Simulation summary

With r2SCAN+SOC, we obtain for orthorhombic La2Co2GaC [Immm, orthorhombic] an orbital magnetic moment of cobalt with spins along the b axis of 0.043 Bohr magnetons and a La orbital moment for magnetization along the c axis of -0.001 Bohr magnetons.
With r2SCAN+SOC, we obtain for hexagonal La3FeIn3Ge2 [P-62m, hexagonal] an orbital magnetic moment of lanthanum with spins along the b axis of -0.003 Bohr magnetons, an orbital magnetic moment of iron with spins along the b axis of 0.068 Bohr magnetons and an orbital moment μL of Fe with magnetisation parallel to [210] of 0.067 Bohr magnetons.
Calculations on VFeNiRh [Pmmm] with r2SCAN+SOC yield a local orbital moment on V for spin quantisation along the a axis of -0.010 Bohr magnetons, a local orbital moment on Ni for spin quantisation along the a axis of 0.020 Bohr magnetons and an orbital magnetic moment of vanadium with spins along the b axis of -0.017 Bohr magnetons.
Calculations on CsTiAt3 [P63/mmc] with r2SCAN+SOC yield a local orbital moment on Ti for spin quantisation along the a axis of 0.032 Bohr magnetons and a Ti orbital moment for magnetization along the c axis of 0.011 Bohr magnetons.